DFT results

Mn<sub>3</sub>MoAs<sub>3</sub> (Cm) by r2SCAN+rVV10 → volume of the conventional unit cell 464.5 Å³, number of formula units Z 4
Al<sub>2</sub>GaIn<sub>5</sub>P<sub>6</sub>Sb<sub>2</sub> (Pm) by PET-MAD-S 1.6 (machine-learned potential) → volume of the conventional unit cell 410.0 Å³, number of formula units Z 1
Ni<sub>2</sub>TlS<sub>3</sub> (R-3m) by r²SCAN → volume of the conventional unit cell (hexagonal axes, 36 atoms) 703.4 Å³
VInF<sub>6</sub> (R-3) by r2SCAN+U → volume of the conventional unit cell (hexagonal axes) 325.7 Å³, number of formula units Z 3
MnSr<sub>2</sub>P<sub>2</sub> (Cmc2<sub>1</sub>) by r²SCAN → volume of the conventional unit cell (20 atoms) 518.2 Å³
AlPtGe (F-43m) by GGA-PBEsol → volume of the conventional unit cell (Z = 4) 207.5 Å³
Mn<sub>2</sub>YGeSi (I4mm) by SevenNet-0 (machine-learned potential) → volume of the conventional unit cell (10 atoms) 162.8 Å³
Co<sub>2</sub>MgO<sub>3</sub> (Cmc2<sub>1</sub>) by GGA-PBEsol → volume of the conventional unit cell 262.9 Å³, number of formula units Z 4
Ga<sub>3</sub>Au<sub>3</sub>Hf<sub>2</sub>K (P-6m2) by r2SCAN+rVV10 → volume of the conventional unit cell 187.7 Å³, number of formula units Z 1
Sc<sub>2</sub>SbS (R-3m) by GGA-PBEsol → volume of the conventional unit cell (hexagonal axes, Z = 3) 245.3 Å³
BeCd<sub>3</sub>Se<sub>4</sub> (R3m) by BEEF-vdW → volume of the conventional unit cell (hexagonal axes, Z = 3) 651.2 Å³
SnGe (Imm2) by LDA → volume of the conventional unit cell (16 atoms) 435.0 Å³